DFT results

crystal; symmetry; theory; result
Hf2S3SeSi4Zr2; I4mm, No. 107; PET-OMAD-S (machine-learned potential); unit cell volume (24 atoms) 401.7 Å³
CuORb; I4/mmm, No. 139; MACE-MPA-0 (machine-learned potential); "unit cell volume (24 atoms) 550.9 Å³; volume per atom 22.95 Å³"
Cu2LuO4; C2/c, No. 15; r2SCAN meta-GGA; "unit cell volume (Z = 4) 294.3 Å³; volume per atom 10.51 Å³"
PbZnTe2; I4/mcm; GGA-PBEsol; "unit cell volume 432.6 Å³; number of atoms in the cell 16"
Ag2Cu4Pt; Imm2, No. 44; PET-OMAD-S (machine-learned potential); "unit cell volume 188.4 Å³; number of formula units Z 2"
Li2CoAlF7; Imma; PBE+U; "unit cell volume 507.8 Å³; number of atoms in the cell 44"
Na4Np3TaN8; R-3m; r2SCAN meta-GGA; unit cell volume (hexagonal axes, 48 atoms) 670.6 Å³
MnZn; Pm-3m, No. 221; GGA-PBEsol; "unit cell volume 25.39 Å³; number of formula units Z 1; volume per atom 12.70 Å³"
Cl2Cu2ITl; P2_1/m, No. 11; r2SCAN+rVV10; "unit cell volume 293.9 Å³; number of atoms in the cell 12"
β-NOTa; -; SevenNet-0 (machine-learned potential); "unit cell volume 131.0 Å³; number of formula units Z 4"
B2La3; P4/mbm, No. 127; r2SCAN meta-GGA; unit cell volume (80 atoms) 1961 Å³
cubic perovskite lead metastannate; -; CHGNet 0.3.0 (machine-learned potential); "unit cell volume 70.27 Å³; number of atoms in the cell 5"
InN6Sc2Y3; Cm, No. 8; GGA-PBE; unit cell volume (Z = 2) 323.3 Å³
FNbO7SbTa; Amm2, No. 38; GGA-PBEsol; "unit cell volume 264.5 Å³; number of atoms in the cell 22"
KCu7S4; P1; r2SCAN meta-GGA; unit cell volume (12 atoms) 195.1 Å³
Ge2LaNaO6; I-42m, No. 121; WC; "unit cell volume 218.8 Å³; number of formula units Z 2"